Calculated properties

CsAcSe2 [P63/mmc] (+1.6% biaxial strain in the (11-20) plane, other dimensions held) was studied in r2SCAN, where its wavenumber of the lowest-lying optical phonon at the Brillouin zone centre (negative if imaginary) equals 22.89 cm^-1, its relative permittivity εr (electronic contribution, averaged over directions) equals 4.392 and its n_avg (long-wavelength limit, mean over directions) equals 2.096.